Mg4Au2Ga5 (P2/m)
functional: r²SCAN
hull distance: 54 meV per atom
atomisation energy per atom: 2.80 eV atom⁻¹
Fermi-level density of states: 0.30 per eV per atom
Sommerfeld constant without mass enhancement: 7.8 mJ/(mol K²)
D_calc: 6.93 g/cm3
ΔHf (incl. SOC): -0.271 eV atom⁻¹

Au4Pd2Ca3 (#12)
functional: r²SCAN
hull distance: 76 meV per atom
atomisation energy per atom: 3.81 eV atom⁻¹
Fermi-level density of states: 0.39 per eV per atom
Sommerfeld constant without mass enhancement: 8.28 mJ/(mol K²)
D_calc: 9.36 g/cm3
ΔHf (incl. SOC): -0.685 eV atom⁻¹

BiSr4SbN (#63)
functional: r2SCAN+rVV10
hull distance: 61 meV per atom
atomisation energy per atom: 3.64 eV atom⁻¹
Fermi-level density of states: 0.52 per eV per atom
Sommerfeld constant without mass enhancement: 8.61 mJ/(mol K²)
D_calc: 5.25 g/cm3
ΔHf (incl. SOC): -1.086 eV atom⁻¹

La4IrAsSe2 (P2/m)
functional: r2SCAN+rVV10
hull distance: 45 meV per atom
atomisation energy per atom: 5.89 eV atom⁻¹
Fermi-level density of states: 0.77 per eV per atom
Sommerfeld constant without mass enhancement: 14.48 mJ/(mol K²)
D_calc: 7.15 g/cm3
ΔHf (incl. SOC): -1.763 eV atom⁻¹

CoFeV2 (#123)
functional: r²SCAN
hull distance: 94 meV per atom
atomisation energy per atom: 4.75 eV atom⁻¹
Fermi-level density of states: 0.85 per eV per atom
Sommerfeld constant without mass enhancement: 8.04 mJ/(mol K²)
D_calc: 7.42 g/cm3

Pt2YGe2 (#129)
functional: r²SCAN
hull distance: 16 meV per atom
atomisation energy per atom: 5.58 eV atom⁻¹
Fermi-level density of states: 0.50 per eV per atom
Sommerfeld constant without mass enhancement: 5.90 mJ/(mol K²)
D_calc: 11.25 g/cm3
ΔHf (incl. SOC): -0.918 eV atom⁻¹

Ga5Au3Ca2 (#72)
functional: r²SCAN
hull distance: 0.0 meV per atom
atomisation energy per atom: 3.45 eV atom⁻¹
Fermi-level density of states: 0.38 per eV per atom
Sommerfeld constant without mass enhancement: 8.9 mJ/(mol K²)
D_calc: 8.47 g/cm3
ΔHf (incl. SOC): -0.604 eV atom⁻¹

Ga2Rh3W (#123)
functional: r²SCAN
hull distance: 30 meV per atom
atomisation energy per atom: 5.52 eV atom⁻¹
Fermi-level density of states: 0.44 per eV per atom
Sommerfeld constant without mass enhancement: 6.18 mJ/(mol K²)
D_calc: 12.63 g/cm3
ΔHf (incl. SOC): -0.514 eV atom⁻¹

Sr2Ge2Bi (#65)
functional: r2SCAN+rVV10
hull distance: 43 meV per atom
atomisation energy per atom: 3.63 eV atom⁻¹
Fermi-level density of states: 0.39 per eV per atom
Sommerfeld constant without mass enhancement: 4.55 mJ/(mol K²)
D_calc: 6.17 g/cm3
ΔHf (incl. SOC): -0.721 eV atom⁻¹

RhMg2 (#189)
functional: r²SCAN
hull distance: 54 meV per atom
atomisation energy per atom: 3.33 eV atom⁻¹
Fermi-level density of states: 0.32 per eV per atom
Sommerfeld constant without mass enhancement: 2.28 mJ/(mol K²)
D_calc: 5.00 g/cm3

Sc2Rh2Zn15 (R-3m)
functional: r²SCAN
hull distance: 74 meV per atom
atomisation energy per atom: 2.45 eV atom⁻¹
Fermi-level density of states: 0.25 per eV per atom
Sommerfeld constant without mass enhancement: 11.4 mJ/(mol K²)
D_calc: 7.50 g/cm3

GdCaNa2F8 (#119)
functional: r²SCAN
hull distance: 60 meV per atom
atomisation energy per atom: 4.75 eV atom⁻¹
Fermi-level density of states: 0.57 per eV per atom
Sommerfeld constant without mass enhancement: 16.1 mJ/(mol K²)
D_calc: 4.11 g/cm3

ScAuGaAl (Pmmm)
functional: r²SCAN
hull distance: 106 meV per atom
atomisation energy per atom: 4.06 eV atom⁻¹
Fermi-level density of states: 0.36 per eV per atom
Sommerfeld constant without mass enhancement: 3.40 mJ/(mol K²)
D_calc: 8.16 g/cm3
ΔHf (incl. SOC): -0.603 eV atom⁻¹

ZnCu4 (#12)
functional: r²SCAN
hull distance: 14 meV per atom
atomisation energy per atom: 3.46 eV atom⁻¹
Fermi-level density of states: 0.28 per eV per atom
Sommerfeld constant without mass enhancement: 3.30 mJ/(mol K²)
D_calc: 8.97 g/cm3

RhNbAs (#62)
functional: r²SCAN
hull distance: 19 meV per atom
atomisation energy per atom: 5.58 eV atom⁻¹
Fermi-level density of states: 0.60 per eV per atom
Sommerfeld constant without mass enhancement: 4.29 mJ/(mol K²)
D_calc: 9.73 g/cm3

Zr3HfGe2 (#42)
functional: r²SCAN
hull distance: 2 meV per atom
atomisation energy per atom: 5.98 eV atom⁻¹
Fermi-level density of states: 0.46 per eV per atom
Sommerfeld constant without mass enhancement: 6.54 mJ/(mol K²)
D_calc: 8.34 g/cm3
ΔHf (incl. SOC): -0.783 eV atom⁻¹